Within DFT-HSE06, P incorporated on the Si sublattice (PSi) in Zn2SiO4 phase III is found to have a transition level ε(+/0) measured from the VBM of 4.58 eV and a transition level ε(+/0) measured down from the CBM of 0.12 eV. Within DFT-r2SCAN, Rb2BaCr2O8 [R-3m] is found to have a vibrational frequency with the highest IR intensity of 909 cm-1, a highest infrared intensity among the vibrational modes of 3333 km/mol, a total IR intensity of 5315 km/mol and a maximum polar-mode LO frequency ωLO of 984 cm-1. GaTiSnCl6 [C2] was studied in r2SCAN+U+rVV10 shifted to the HSE06 gap, where its calculated E_onset − Eg equals 0.16 eV, its threshold energy for direct absorption of 10 per micrometer equals 3.42 eV, its coefficient of direct absorption for 589 nm light equals 0.00 per μm and its photovoltaic efficiency limit of a 0.5 μm film from direct optical transitions equals 8.5 %. Within DFT-r2SCAN, Ag3In5 [P63/mcm] is found to have a N_4d(EF) of Ag in states/(eV·Ag atom) of 0.042, a N_5s(EF) of In in states/(eV·In atom) of 0.12 and a N_5p(EF) of In in states/(eV·In atom) of 0.28. Within DFT-r2SCAN, the Mg2Au3Zn (100) surface [P4/mmm] (top layer 3 Au, then Mg2Zn) is found to have a work function φ of 4.8 eV. Within DFT-r2SCAN, TiFe3 [P4/mmm] is found to have a Ti atomic magnetic moment μ(Ti) of -0.99 μB. the C14H14Cl2N4Pb (102) surface [P2/c] (top layer H, then H and CH2Cl, from the bulk band edges) was studied in DFT-HSE06, where its CBM depth below vacuum equals 3.2 eV. Within r2SCAN+rVV10, Pm-3m YMg(100) on Fm-3m SrO(100), fit 2 is found to have a shortest interatomic distance across the interface of 2.33 Å and an interface dipole potential step ΔV of 2.65 eV. La12SnSi6 [Im-3] was studied in DFT-r2SCAN, where its η of the EFG at Si equals 0.07. Within r2SCAN+D3(BJ)-ATM, a neutral Ti-on-Zr antisite (TiZr) in ordered Zr0.4Ti0.6C [R-3m] (40 atoms per supercell) is found to have a near-Fermi-level density of states (DOS, window half-width ≈ 0.4 eV) of 0.144 states/eV per atom. Within DFT-r2SCAN, Fe3Rh2Ir4 [C2/m] is found to have a mean atoms-in-molecules (AIM) basin volume for Fe of 9.7 Å³, a mean atoms-in-molecules (AIM) basin volume for Rh of 14.0 Å³ and a mean atoms-in-molecules (AIM) basin volume for Ir of 16.1 Å³. AgVO3 [C2/m] was studied in PBE0, where its calculated Eg^dir equals 3.710 eV and its median ħω of optical transitions equals 7.616 eV.